Calculated properties

Within r²SCAN, La2Rh3PtAs4 (P-4m2) is found to have a n(La 5d) per atom summed over filled states of 2.2, a mean energy of the filled lanthanum 5d states measured from the Fermi level of -2.81 eV, a n(La 4f) per atom summed over filled states of 0.2, a mean energy of the filled lanthanum 4f states measured from the Fermi level of -1.95 eV, a n(Rh 4d) per atom summed over filled states of 8.3 and a mean energy of the filled rhodium 4d states measured from the Fermi level of -2.90 eV. Ti2Pd5Pt5 (C2/m) was studied in r²SCAN, where its volume-normalised absorption cross-section of a small spherical particle in water over 400–700 nm equals 8.4 μm²/μm³ and its volume-normalised absorption cross-section of a small spherical particle in water over 700–1350 nm equals 3.0 μm²/μm³. PdSbSe$_{3}$ (P2$_{1}$/m, #11) was studied in r2SCAN+rVV10, where its worst-axis ρ$_{0λ}$ equals 27.1 ×10⁻¹⁶ Ω m². Within r²SCAN, Ag$_{3}$In$_{2}$Sr$_{2}$ (Cmcm, #63) is found to have a first-neighbor distance r(Ag–Ag) of 2.70 Å, a shortest Ag–In bond length of 2.86 Å and a shortest Sr–Ag bond length of 3.27 Å. Pnma GdAlO3(110) on P63/mmc InSe(0001) was studied in r2SCAN+rVV10 with HSE06 band edges (remark: 4f levels left out), where its valence band offset (film relative to the substrate) equals -1.82 eV and its conduction band offset (film relative to the substrate) equals 3.89 eV. caesium beryllium phosphate (Pnma, #62) was studied in r²SCAN, where its effective electron mass in the c direction equals 0.45 m_e, its b-axis electron effective mass equals 0.47 m_e and its electron effective mass along [100] equals 0.60 m_e. Within r2SCAN+rVV10, Cl$_{6}$IrK$_{2}$Li (P$\bar{3}$m1, #164) is found to have an energy above hull (E$_{hull}$) of 0.0 meV/atom, an E$_{coh}$ of 3.57 eV atom⁻¹, a density ρ of 3.42 g/cc and a formation energy with SOC of -1.679 eV atom⁻¹. CMo$_{2}$N$_{2}$Zr (I4mm, #107) (on the lattice of ZrNb2CN2) was studied in rMS-RPBEl, where its average DOS within approximately ±0.2 eV of the Fermi level equals 0.441 states/eV per atom.